Formula  Space group  Theory  Result
ZrScC4  P6/mmm, no. 191  PBEsol  volume of the unit cell (Z = 1) 51.37 Å³
ScAgCl4  P2/m, no. 10  PET-OMat-S+D3(BJ) (machine-learned potential)  cell volume 147.7 Å³; number of atoms in the cell 6
NaAgI2  Cmmm  r2SCAN  unit-cell volume 501.4 Å³; number of formula units Z 4
BiAlSe3  R3m, no. 160  optB86b-vdW  volume of the conventional unit cell (hexagonal axes, 15 atoms) 374.7 Å³
RbOs2O6  Fd-3m, no. 227  PBE0  unit-cell volume 1030 Å³; number of formula units Z 8
Sn2GeTe3  C2/c, no. 15  r2SCAN  unit-cell volume 730.7 Å³; number of atoms in the cell 24; volume per atom 30.45 Å³
CsCl-type LaAg  -  optB88-vdW  cell volume 56.61 Å³; number of atoms in the cell 2
MgHg4Se2Te3  I-4m2, no. 119  PBEsol  unit cell volume 630.2 Å³; number of atoms in the cell 20; volume per atom 31.51 Å³
YGaCO  C2/m, no. 12  PBEsol  unit-cell volume (16 atoms) 215.0 Å³; volume per atom 13.44 Å³
beta-AgMgSb  P4/nmm  PET-OMAD-S (machine-learned potential)  unit cell volume (Z = 2) 129.0 Å³; volume per atom 21.50 Å³
Ag3PbCl8  Cm, no. 8  r²SCAN+rVV10  unit cell volume (Z = 2) 604.3 Å³; volume per atom 25.18 Å³
Ta2PtCoCu2Al2  P-4m2, no. 115  HSE06  unit cell volume (8 atoms) 112.7 Å³
Pt2Se  P21/m, no. 11  r²SCAN+rVV10  volume of the conventional unit cell (72 atoms) 1306 Å³
CaB3C2N  Amm2  HSE06  unit-cell volume 159.7 Å³; number of formula units Z 2
HTeO3  Pna21  r²SCAN+rVV10  volume of the conventional unit cell (Z = 8) 455.2 Å³; volume per atom 11.38 Å³
SrAg2F8  I422, no. 97  HSE06  cell volume V (Z = 2) 364.9 Å³; volume per atom 16.59 Å³
CsRbAgBi  Amm2  SCAN  conventional cell volume (16 atoms) 672.7 Å³
AsF5  I4/m  SevenNet-0+D3(BJ) (machine-learned potential)  unit cell volume 167.0 Å³; number of atoms in the cell 12; volume per atom 13.91 Å³
SrPd2As2  I4/mmm, no. 139  PBE  unit cell volume (Z = 2) 204.5 Å³
NaLiCu2Se2  P4mm  LDA  unit-cell volume 98.97 Å³; number of atoms in the cell 6
beta-mercury(II) sulfide  -  SCAN  cell volume (Z = 4) 206.6 Å³
Ti2Mn2Pd2AlGe  P-4m2  PET-OMat-S (machine-learned potential)  cell volume V (Z = 1) 110.7 Å³
Sr2PbSnO6  P21/c, no. 14  r²SCAN+rVV10  unit cell volume 277.4 Å³; number of formula units Z 2; volume per atom 13.87 Å³
mercury(II) selenide (HgSe)  Pnma, no. 62  r²SCAN+rVV10  volume of the unit cell (8 atoms) 218.1 Å³
HfTi3N4  Cmmm  r2SCAN  cell volume 161.1 Å³; number of atoms in the cell 16
YZnInTe3  Pnma, no. 62  r²SCAN+rVV10  cell volume V 740.6 Å³; number of atoms in the cell 24
InAl3PSb3  R3m, no. 160  rev-vdW-DF2  unit-cell volume (hexagonal axes) 695.3 Å³; number of formula units Z 3
TiMo2N4  Pnnm  BEEF-vdW  conventional cell volume (14 atoms) 149.0 Å³
C6H18AsO6P3S6  P-1, no. 2  r²SCAN+rVV10  unit cell volume (Z = 2) 991.2 Å³
Sn7Te  Fm-3m  r2SCAN  unit cell volume (Z = 4) 893.0 Å³; volume per atom 27.91 Å³
Cd3O2S  Cmc21, no. 36  HSE06  volume of the conventional unit cell (Z = 4) 451.7 Å³
Na2CaWF8  Pmmm, no. 47  r²SCAN+U  unit-cell volume (Z = 1) 149.5 Å³; volume per atom 12.46 Å³